Calculated properties

* WTiO4 [I41md], +1.6% biaxial strain in the (001) plane: MVS calculated VBM–CBM gap 0.00 eV
* TaCrLaCaO₆ [Pc, #7]: HSE06 hybrid DFT calculated VBM–CBM gap 2.92 eV
* Cs4HoY3Se8 [R-3m]: HSE06 hybrid DFT (remark: 4f levels left out) calculated VBM–CBM gap 2.61 eV
* wurtzite GaN [P63mc]: DD-RSH-CAM calculated VBM–CBM gap 3.70 eV [experiment: band gap = 3.44 eV (direct)]
* Ba3Mg6Pt3Ag2Au [Fmm2]: HSE12s calculated VBM–CBM gap 0.00 eV
* Sn₃CdO₄ [I4mm, #107], under 6 GPa: HSE06+D3 calculated VBM–CBM gap 0.62 eV
* SbN₂SeS [C2/m, #12]: HSE12s calculated VBM–CBM gap 0.00 eV
* Rh₂ZnNa₂O₆ [C2/m, #12]: HSE06 hybrid DFT calculated VBM–CBM gap 1.43 eV
* La₃CaSe₄ [Cmmm, #65]: LDA+SOC calculated VBM–CBM gap 0.00 eV
* Sb4SeSTe4 [Pm]: sX-LDA calculated VBM–CBM gap 0.27 eV
* Rb₂H₂Te [C2/c, #15], (100) plane strained biaxially by +0.8%: DD-RSH-CAM calculated VBM–CBM gap 5.00 eV
* MoTa₂Ti [F-43m, #216]: DFT-LDA calculated VBM–CBM gap 0.00 eV
* Ag₂GeTeS₂ [Imm2, #44]: HSE06 hybrid DFT calculated VBM–CBM gap 0.98 eV
* filled skutterudite CeFe4P12 [Im-3]: HSE06 hybrid DFT calculated VBM–CBM gap 1.16 eV [experiment: band gap = 0.1 eV (filled skutterudite, NMR)]
* CdPdBr5 [C2/c]: HSE06 hybrid DFT calculated VBM–CBM gap 0.00 eV
* hafnon (hafnium silicate): r2SCAN0 calculated VBM–CBM gap 8.48 eV [experiment: HfSiO4 (amorphous): band gap = 6.0 eV]